Computed values

| formula | space group | functional | remark | result |
|---|---|---|---|---|
| hexagonal NiMg2 | - | PET-OMAD-S (machine-learned potential) | - | unit cell volume 299.3 Å³; number of atoms in the cell 18 |
| Re4NbTa2 | C2/m, no. 12 | HSE12s | - | unit cell volume 221.3 Å³; number of formula units Z 2; volume per atom 15.81 Å³ |
| BiZr3Te | P2_1/m, no. 11 | r²SCAN+rVV10 | - | unit cell volume (Z = 2) 245.8 Å³; volume per atom 24.58 Å³ |
| Zn4S3Te | P3m1, no. 156 | Stillinger-Weber (force field) | - | unit cell volume 177.5 Å³; number of formula units Z 1; volume per atom 22.19 Å³ |
| Nb2Mn3Pt | P63/mmc | HISS | doubtful: it relaxed to a cell whose proportions differ from the given one's by over 8% | unit cell volume (Z = 2) 164.9 Å³ |
| Hf2ON2 | I-42d, no. 122 | r²SCAN+rVV10 | - | unit cell volume 255.8 Å³; number of formula units Z 4 |
| Mo2WTaC4 | Pmm2, no. 25 | LAK | - | unit cell volume (8 atoms) 86.93 Å³; volume per atom 10.87 Å³ |
| AlP | P4_2/mnm, no. 136 | DFT (LDA) | - | unit cell volume (8 atoms) 168.4 Å³ |
| Ni2ScP2 | I4/mmm, no. 139 | DFT (r2SCAN) | - | unit cell volume (Z = 2) 129.1 Å³; volume per atom 12.91 Å³ |
| MoB4 | P6_3/mmc, no. 194 | r²SCAN+rVV10 | - | unit cell volume 82.10 Å³; number of formula units Z 2 |
| TiZrO4 | I-4m2, no. 119 | hybrid DFT (HSE06) | - | unit cell volume 153.2 Å³; number of atoms in the cell 12 |
| AlNb4N5 | C2/m, no. 12 | DFT (r2SCAN) | - | unit cell volume (Z = 2) 207.0 Å³ |
| PdY6Br10 | P-1, no. 2 | r²SCAN+rVV10 | - | unit cell volume 523.4 Å³; number of atoms in the cell 17 |
| Ga4CuPdTi2 | Amm2, no. 38 | DFT (PBEsol) | - | unit cell volume 239.5 Å³; number of formula units Z 2 |
| Hg4ScY3 | Im-3m, no. 229 | DFT (LDA) | - | unit cell volume (16 atoms) 368.6 Å³; volume per atom 23.04 Å³ |
| Ga4Fe4MnCd3S16 | P-42m, no. 111 | DFT (r2SCAN) | - | unit cell volume 618.2 Å³; number of atoms in the cell 28 |
| HgCuLiI4 | P222, no. 16 | PBE+D3(BJ) | - | unit cell volume (7 atoms) 236.9 Å³ |
| RbKH2In2B2P4O18 | P1, no. 1 | SevenNet-l3i5 (machine-learned potential) | - | unit cell volume 384.4 Å³; number of formula units Z 1 |
| BiScPb2O6 | R-3, no. 148 | TPSS | - | unit cell volume (hexagonal axes) 431.3 Å³; number of formula units Z 3 |
| InGaBN3 | P3m1, no. 156 | rev-vdW-DF2 | - | unit cell volume 146.2 Å³; number of formula units Z 2; volume per atom 12.19 Å³ |
| MoTa2Ti | F-43m, no. 216 | DFT (PBEsol) | - | unit cell volume 264.4 Å³; number of atoms in the cell 16; volume per atom 16.52 Å³ |
| BaPbTi2O6 | Pmm2 | DFT (r2SCAN) | - | unit cell volume (10 atoms) 129.8 Å³ |
| Rh2ZnO4 | Fd-3m, no. 227 | DFT (r2SCAN) | - | unit cell volume 618.8 Å³; number of atoms in the cell 56 |
| Zr4GeC2Bi | P-6m2, no. 187 | DFT (r2SCAN) | - | unit cell volume 141.4 Å³; number of formula units Z 1 |
| CdZnS2 | P-4m2, no. 115 | DFT (LDA) | - | unit cell volume 85.55 Å³; number of formula units Z 1 |
| Hg2Ba | Imma, no. 74 | DFT (r2SCAN) | - | unit cell volume (Z = 4) 377.8 Å³; volume per atom 31.48 Å³ |
| ZnTa2O6 | P-31m | DFT (r2SCAN) | - | unit cell volume 104.1 Å³; number of formula units Z 1 |
| Ni6Pt5V | Immm, no. 71 | DFT (r2SCAN) | - | unit cell volume 304.9 Å³; number of formula units Z 2 |
| In3Pd2Sr2 | C2/m, no. 12 | DFT (r2SCAN) | - | unit cell volume 353.4 Å³; number of atoms in the cell 14 |
| Ni2Nb | Fd-3m, no. 227 | OFR2 | - | unit cell volume 301.6 Å³; number of atoms in the cell 24; volume per atom 12.57 Å³ |
| Ta3BC2 | Cmcm | revTPSS | - | unit cell volume (Z = 4) 266.6 Å³ |
| Mo2NbSi6 | C222, no. 21 | DFT (r2SCAN) | - | unit cell volume (Z = 2) 246.6 Å³ |